- TiFe<sub>3</sub>Ga<sub>2</sub> (space group #123): PET-OMat-S (machine-learned potential) lowest zone-centre optic mode frequency (negative when imaginary) 115.0 1/cm